Computed values

Compound, Functional, Remark, Total thermal conductivity κ at 300 K [W/(m K)], Electronic thermal conductivity at 300 K [W/(m K)], Lattice thermal conductivity at 300 K [W/(m K)]
amorphous W67N33, r2SCAN, a learned potential made the glass; this method failed its lab check, 4.10, 3.57, 0.53
amorphous W63B37, r2SCAN, a learned potential made the glass; this method failed its lab check, 5.01, 4.47, 0.54